C8H5F3N2 in P32, trigonal
functional: r²SCAN+rVV10 shifted to the HSE06 gap
threshold energy for direct absorption of 1 per micrometer: 4.17 eV
theoretical onset energy in excess of the band gap E_g: 0.00 eV
threshold energy for direct absorption of 10 per micrometer: 4.19 eV
direct absorption coefficient at 589 nm: 0.00 per μm
ideal solar cell efficiency for a 0.5 μm thick absorber with direct absorption only: 0.0 %

B1 O8 P2 Rb1 Zn1 in P-1, triclinic
functional: r²SCAN shifted to the HSE06 gap
threshold energy for direct absorption of 1 per micrometer: 7.49 eV
theoretical onset energy in excess of the band gap E_g: 0.50 eV
threshold energy for direct absorption of 10 per micrometer: 8.35 eV
direct absorption coefficient at 589 nm: 0.00 per μm
ideal solar cell efficiency for a 0.5 μm thick absorber with direct absorption only: 0.0 %

15R-ZnS in R3m, rhombohedral
functional: r²SCAN shifted to the HSE06 gap
threshold energy for direct absorption of 1 per micrometer: 3.47 eV
theoretical onset energy in excess of the band gap E_g: 0.04 eV
threshold energy for direct absorption of 10 per micrometer: 4.74 eV
direct absorption coefficient at 589 nm: 0.00 per μm
ideal solar cell efficiency for a 0.5 μm thick absorber with direct absorption only: 1.4 %

B3 Ba5 Br1 O9 in C2221, orthorhombic
functional: r²SCAN shifted to the HSE06 gap
threshold energy for direct absorption of 1 per micrometer: 6.19 eV
theoretical onset energy in excess of the band gap E_g: 0.77 eV
threshold energy for direct absorption of 10 per micrometer: 6.90 eV
direct absorption coefficient at 589 nm: 0.00 per μm
ideal solar cell efficiency for a 0.5 μm thick absorber with direct absorption only: 0.0 %

Fr1 In1 O8 S2 in C2/m, monoclinic
functional: r²SCAN shifted to the HSE06 gap
threshold energy for direct absorption of 1 per micrometer: 6.63 eV
theoretical onset energy in excess of the band gap E_g: 0.68 eV
threshold energy for direct absorption of 10 per micrometer: 6.98 eV
direct absorption coefficient at 589 nm: 0.00 per μm
ideal solar cell efficiency for a 0.5 μm thick absorber with direct absorption only: 0.0 %

C16H12N2O4S in P-1, triclinic
functional: r²SCAN+rVV10 shifted to the HSE06 gap
threshold energy for direct absorption of 1 per micrometer: 3.53 eV
theoretical onset energy in excess of the band gap E_g: 0.24 eV
threshold energy for direct absorption of 10 per micrometer: 3.55 eV
direct absorption coefficient at 589 nm: 0.00 per μm
ideal solar cell efficiency for a 0.5 μm thick absorber with direct absorption only: 1.1 %

NiWO(PO4)2 in Pnma
functional: r²SCAN+U shifted to the HSE06 gap
threshold energy for direct absorption of 1 per micrometer: 3.25 eV
theoretical onset energy in excess of the band gap E_g: 0.15 eV
threshold energy for direct absorption of 10 per micrometer: 3.84 eV
direct absorption coefficient at 589 nm: 0.00 per μm
ideal solar cell efficiency for a 0.5 μm thick absorber with direct absorption only: 2.2 %

orthorhombic VO(SO4)·5H2O
functional: r²SCAN+U+rVV10 shifted to the HSE06 gap
threshold energy for direct absorption of 1 per micrometer: 6.09 eV
theoretical onset energy in excess of the band gap E_g: 1.20 eV
threshold energy for direct absorption of 10 per micrometer: 6.69 eV
direct absorption coefficient at 589 nm: 0.00 per μm
ideal solar cell efficiency for a 0.5 μm thick absorber with direct absorption only: 0.0 %

Gd1 O4 Sb1 in P21/c, monoclinic
functional: r²SCAN shifted to the HSE06 gap
threshold energy for direct absorption of 1 per micrometer: 4.44 eV
theoretical onset energy in excess of the band gap E_g: 0.18 eV
threshold energy for direct absorption of 10 per micrometer: 5.32 eV
direct absorption coefficient at 589 nm: 0.00 per μm
ideal solar cell efficiency for a 0.5 μm thick absorber with direct absorption only: 0.0 %

Cr(NH3)4(OH)Cl2·2H2O in P-1, triclinic
functional: r²SCAN+U+rVV10 shifted to the HSE06 gap
threshold energy for direct absorption of 1 per micrometer: 5.66 eV
theoretical onset energy in excess of the band gap E_g: 0.08 eV
threshold energy for direct absorption of 10 per micrometer: 7.14 eV
direct absorption coefficient at 589 nm: 0.00 per μm
ideal solar cell efficiency for a 0.5 μm thick absorber with direct absorption only: 0.0 %

S4 Sn1 Zn2 in I-42m, tetragonal
functional: r²SCAN shifted to the HSE06 gap
threshold energy for direct absorption of 1 per micrometer: 2.87 eV
theoretical onset energy in excess of the band gap E_g: 0.05 eV
threshold energy for direct absorption of 10 per micrometer: 3.47 eV
direct absorption coefficient at 589 nm: 0.00 per μm
ideal solar cell efficiency for a 0.5 μm thick absorber with direct absorption only: 6.1 %

Ca1 Mg6 Ni1 O8 in P4/mmm, tetragonal
functional: r²SCAN+U shifted to the HSE06 gap
threshold energy for direct absorption of 1 per micrometer: 5.27 eV
theoretical onset energy in excess of the band gap E_g: 0.37 eV
threshold energy for direct absorption of 10 per micrometer: 5.41 eV
direct absorption coefficient at 589 nm: 0.00 per μm
ideal solar cell efficiency for a 0.5 μm thick absorber with direct absorption only: 0.0 %

C9H16N2O3 in P-1, triclinic
functional: r²SCAN+rVV10 shifted to the HSE06 gap
threshold energy for direct absorption of 1 per micrometer: 5.45 eV
theoretical onset energy in excess of the band gap E_g: 0.11 eV
threshold energy for direct absorption of 10 per micrometer: 5.91 eV
direct absorption coefficient at 589 nm: 0.00 per μm
ideal solar cell efficiency for a 0.5 μm thick absorber with direct absorption only: 0.0 %

Li7 O6 Pu1 in R3, rhombohedral
functional: r²SCAN shifted to the HSE06 gap
threshold energy for direct absorption of 1 per micrometer: 3.75 eV
theoretical onset energy in excess of the band gap E_g: 0.69 eV
threshold energy for direct absorption of 10 per micrometer: 5.27 eV
direct absorption coefficient at 589 nm: 0.00 per μm
ideal solar cell efficiency for a 0.5 μm thick absorber with direct absorption only: 1.4 %

(H3O)C2O2Cl3·5H2O in P-1, triclinic
functional: r²SCAN+rVV10 shifted to the HSE06 gap
threshold energy for direct absorption of 1 per micrometer: 6.35 eV
theoretical onset energy in excess of the band gap E_g: 0.04 eV
threshold energy for direct absorption of 10 per micrometer: 6.87 eV
direct absorption coefficient at 589 nm: 0.00 per μm
ideal solar cell efficiency for a 0.5 μm thick absorber with direct absorption only: 0.0 %

Be3 F9 K1 Ni1 in P-6c2, hexagonal
functional: r²SCAN+U shifted to the HSE06 gap
threshold energy for direct absorption of 1 per micrometer: 7.21 eV
theoretical onset energy in excess of the band gap E_g: 0.40 eV
threshold energy for direct absorption of 10 per micrometer: 8.71 eV
direct absorption coefficient at 589 nm: 0.00 per μm
ideal solar cell efficiency for a 0.5 μm thick absorber with direct absorption only: 0.0 %